DFT results

## L10 FeNi
DFT-PBE results
total spin moment per formula unit: 3.21 μB

## HfTiCl₆ in P3̄1m
DFT (LDA) results
remark: doubtful: the k-mesh, or the interpolation on it, may be too coarse; another spin order may be lower
magnetic moment: 0.57 μB per formula unit

## Zr₉O₂N₄ in C2/m
DFT-PBEsol results
magnetic moment: 0.00 μB per formula unit

## K₂RhF₆ in P3̄m1
DFT-r2SCAN results
remark: other calculations of this phase find no net moment
magnetic moment per formula unit: 1.00 μB